{"compound": "Fr2RbH3", "space_group": "I4/mmm", "system": "-1% biaxial strain in the (100) plane", "method": "SG4", "remark": "without LO-TO splitting", "highest zone-center phonon [cm-1]": 636}
{"compound": "C₉H₃Cl₂NO₂S", "space_group": "C2/c", "method": "DFT-LDA", "remark": "doubtful: it includes the strain energy of another functional's geometry", "formation energy [eV/atom]": -0.18}
{"compound": "PZT 20/80 (Pb₅ZrTi₄O₁₅)", "space_group": "Cmm2", "system": "Al incorporated on the Zr sublattice, growth conditions most conducive to defect formation", "method": "r²SCAN with HSE06 band edges", "remark": "further charges may be stable", "formation energy with Fermi level in mid gap [eV]": 0.12}
{"compound": "Ba2V4Te3O18", "space_group": "C2/c", "method": "B3LYP", "remark": "it relaxed far from the starting structure", "formation energy [eV/atom]": -2.26}
{"compound": "C₅H₆CoO₄", "space_group": "P2/c", "method": "r²SCAN+rVV10", "elastic constant (C11) [GPa]": 43.0, "elastic constant (C12) [GPa]": 14.3, "elastic constant (C13) [GPa]": 18.1, "elastic constant (C22) [GPa]": 40.4, "elastic constant (C23) [GPa]": 5.9, "elastic constant (C33) [GPa]": 28.1}
{"compound": "BCN glass (atomic ratio B:C:N = 57:25:18, 1.877 g/cm3)", "method": "r²SCAN+rVV10", "remark": "a learned potential made the glass; this method failed its lab check; its conductivities tend to be low", "Allen-Feldman thermal conductivity (600 K) [W/(m K)]": 1.87}
{"compound": "MgZnSnSe₄", "space_group": "I4̄", "method": "r²SCAN + spin-orbit coupling", "undoped Seebeck coefficient (a, 900 K) [μV/K]": -577, "undoped Seebeck coefficient (c, 900 K) [μV/K]": -499}
{"compound": "Bi₂SiO₅(100) [Cmc2₁] deposited on YTaO₄(001) [P2/c]", "method": "r²SCAN+rVV10", "work of separation [J/m²]": 2.04, "shortest distance across [Å]": 2.16}
{"compound": "KAgMnI₄", "space_group": "I4̄", "method": "r²SCAN+U+rVV10", "sizes of spin moments (with spin-orbit coupling, Mn) [μB]": 4.56}
{"compound": "K3F2Br", "space_group": "Immm", "method": "DFT (PBEsol)", "volume [Å³/atom]": 24.8}
{"compound": "Y₂Sc₄Sn₃O₂(101)", "space_group": "I4/mmm", "system": "4.3 Å thick layer", "method": "r2SCAN meta-GGA", "surface energy [J/m2]": 1.19}
{"compound": "TaVB4", "space_group": "P6/mmm", "method": "DFT (PBEsol)", "density of states within about 0.2 eV of the Fermi level [states/eV per atom]": 0.384, "Drude plasma energy (mean over directions) [eV]": 6.572, "Drude plasma energy (in the basal plane) [eV]": 6.752, "Drude plasma energy (along c) [eV]": 6.195, "resistivity times mean free path, ρλ (mean over directions) [10⁻¹⁶ Ω m²]": 7.101, "resistivity times mean free path, ρλ (in the basal plane) [10⁻¹⁶ Ω m²]": 6.735}
{"compound": "Na₁₄Mg₂O₉", "space_group": "P3̄", "method": "r2SCAN meta-GGA", "mean Bader basin volume (Na) [Å³]": 9.2, "mean Bader basin volume (Mg) [Å³]": 5.3, "mean Bader basin volume (O) [Å³]": 22.9}
{"compound": "strontium metaantimonate (SrSb₂O₆)", "space_group": "P6₃/mcm", "method": "r2SCAN meta-GGA", "electron mass (in the ab plane) [m_e]": 0.40, "electron mass (along c) [m_e]": 0.56}
{"compound": "Mg₂Rh₃Sb₂", "space_group": "R3m", "method": "r2SCAN meta-GGA", "states at the Fermi level per eV per atom of its element (Rh 4d)": 0.21, "states at the Fermi level per eV per atom of its element (Sb 5s)": 0.029, "states at the Fermi level per eV per atom of its element (Sb 5p)": 0.20}
{"compound": "Ta₆MoPd", "space_group": "I4/mmm", "method": "r2SCAN meta-GGA", "shear modulus [GPa]": 84.8, "Young's modulus [GPa]": 225, "Poisson ratio": 0.33, "density [g/cm³]": 15.5, "hydrostatic bulk modulus [GPa]": 219, "universal anisotropy index": 0.27}
{"compound": "Sr₂(O₂)F₂", "space_group": "C2/m", "method": "r2SCAN meta-GGA", "bulk modulus [GPa]": 78}
{"compound": "bixbyite indium(III) oxide", "system": "Mg incorporated on the In sublattice, 24d (0.28, 0, 0.25), at the defect's most favourable chemical potentials", "method": "r²SCAN with HSE06 band edges", "formation energy with Fermi level at valence band top (charge -1) [eV]": 2.91}
{"compound": "BiMn(AsO₄)₂", "space_group": "Imm2", "method": "r2SCAN meta-GGA", "sizes of spin moments (with spin-orbit coupling, Mn) [μB]": 3.99}
{"compound": "ZrSnSe₂S₂", "space_group": "P4̄", "system": "(110) biaxial strain, ε∥ = +2.4%, ε⊥ = 0", "method": "DFT (PBEsol)", "electron effective mass [m_e]": 0.65}
{"compound": "RbTaF6", "space_group": "Fm-3m", "system": "+2% uniaxial strain along [001]", "method": "SG4", "static dielectric constant": 3.8}
{"compound": "C6H18Si2Te", "space_group": "C2/c", "method": "SG4", "remark": "doubtful: it includes the strain energy of another functional's geometry", "formation energy [eV/atom]": -0.20}
{"compound": "TiVCP", "space_group": "P3̄m1", "method": "r2SCAN meta-GGA", "formation energy [eV/atom]": -0.97}
{"compound": "MnPoO₃", "space_group": "Pnma", "method": "r²SCAN+U", "bulk modulus [GPa]": 109}